* Na2Pt(OH)6 (P-3): r2SCAN+rVV10 √⟨u_c²⟩ of H at 298 K 0.151 Å, H RMS displacement ⊥ c at 298 K 0.164 Å
* orthorhombic SrRbCs$_2$Br$_5$ (Immm, No. 71): r2SCAN+SOC valence-band spin splitting Δ$_v$ 0.00 meV, valence-band spin-splitting coefficient α 0.00 eV Å, conduction-band spin splitting 0.00 meV, conduction-band spin-splitting constant α 0.00 eV Å
* monoclinic In$_2$Ag$_2$Ca (C2/m, No. 12): DFT-r2SCAN optical absorption per unit volume of a small spherical particle in water between 400 and 700 nm 19 μm²/μm³, optical absorption per unit volume of a small spherical particle in water between 700 and 1350 nm 5.3 μm²/μm³
* cubic NbAlBa$_2$O$_6$ (Fm$\bar{3}$m, No. 225): SevenNet-l3i5+D3(BJ) (machine-learned potential) G$_{VRH}$ 91.87 GPa, VRH Young's modulus 232.8 GPa, stiffness matrix element C11 249.3 GPa, stiffness matrix element C12 125.1 GPa, stiffness matrix element C44 119.5 GPa, Poisson's ratio (Voigt–Reuss–Hill average) 0.267
* Pt3CuAg2 (P-3m1): DFT-r2SCAN B$_0$ 191 GPa
* triclinic Zr$_{15}$N$_{16}$ (P$\bar{1}$, No. 2): DFT-PBEsol atomic volume 12.1 Å^3/atom
* cubic GaCo$_4$CuS$_8$ (F$\bar{4}$3m, No. 216): DFT-r2SCAN Cu root mean square displacement (1D RMSD) at 298 K 0.088 Å, Co root mean square displacement (1D RMSD) at 298 K 0.061 Å, Ga root mean square displacement (1D RMSD) at 298 K 0.073 Å, S root mean square displacement (1D RMSD) at 298 K 0.068 Å
* rhombohedral VNaRb$_2$F$_6$ (R$\bar{3}$m, No. 166): r2SCAN+U hole effective mass in the ab plane 28 m_0
* tetragonal GaNi$_6$Cr (P4/mmm, No. 123): DFT-r2SCAN Cr 3d PDOS at E$_F$ (states/eV/Cr atom) 1.13, Ni 3d PDOS at E$_F$ (states/eV/Ni atom) 0.94, Ga 4s PDOS at E$_F$ (states/eV/Ga atom) 0.025, Ga 4p PDOS at E$_F$ (states/eV/Ga atom) 0.17
* (0001) hexagonal InCu$_3$ surface (P6$_3$/mmc, No. 194), 4.3 Å film: PBEsol+D3(BJ) (remark: doubtful: it includes the strain energy of another functional's geometry) specific surface energy 1.89 J/m2
* Ca2Y3Co5C5 (P-4): DFT-r2SCAN total magnetic moment per atom 0.00 Bohr magnetons per atom
* monoclinic TiAgKSe$_3$ (P2$_1$/m, No. 11): r2SCAN+rVV10 titanium electric field gradient (V$_{zz}$) -2.82 ×10²¹ V/m², electric field gradient asymmetry η at the titanium nucleus 0.25, magnitude of e²qQ/h at the Ti site 16.8 MHz, maximum titanium nuclear quadrupole resonance (NQR) frequency 3.58 MHz